{"formula": "N5Si4", "sg": "#148", "xc": "DFT-r2SCAN", "volume of the unit cell (hexagonal axes, 162 atoms) [Å³]": 1868}
{"formula": "As2CdNa2Zn", "sg": "#115", "xc": "DFT-PBEsol", "volume of the unit cell [Å³]": 129.9, "number of formula units Z": 1}